Computed values

AlCOY (R-3m, rhombohedral); SevenNet-0 (machine-learned potential); mean atomic volume: 13.5 Å³/atom
cubic strontium titanate, substitutional Fe impurity at the Sr site (Fe_Sr); r2SCAN with HSE06 band edges (remark: The perfect crystal gains by a distortion that a defect or a carrier set off in another calculation, so it is probably unstable at 0 K, and these numbers are for the undistorted form); number of unpaired spins in charge state +2: 4; number of unpaired spins in charge state +1: 5; number of unpaired spins in charge state 0: 4; number of unpaired spins in charge state -1: 3
Sr3Y3ScS8 (R-3m); r²SCAN; formation energy per atom: -2.36 eV/atom
Cd4Al6MoO16 (I-43m), F on O's site, site 8c at 0.11 0.11 0.11, in the growth that favours it most; r2SCAN with HSE06 band edges; defect formation energy ΔHD,q (q = +1, EF = EV): -2.49 eV; defect formation energy ΔHD,q (q = -1, EF = EV): 6.12 eV
Sr2LaMn2O7 (I4/mmm); PBEsol+DMFT; long-time d-shell moment in the paramagnet (maximum over sites): 3.388 μB; maximum equal-time d-shell moment: 3.563 μB
KSbSr (P63/mmc, hexagonal); GGA-PBEsol; hole effective mass mh* harmonically averaged over directions: 0.141 m_e; VRH shear modulus G: 17.69 GPa; polycrystalline Young's modulus (Hill): 43.53 GPa; single-crystal elastic constant C11: 52.34 GPa; single-crystal elastic constant C12: 22.72 GPa
CaIr3Ti2 (P4/mmm, tetragonal); SevenNet-0 (machine-learned potential); softest optical mode frequency at q = 0 (negative if unstable): 40.20 cm^-1
CoCu2Sc3 (P4/mmm, tetragonal); PET-OMat-S (machine-learned potential); formation energy per atom: -0.31 eV/atom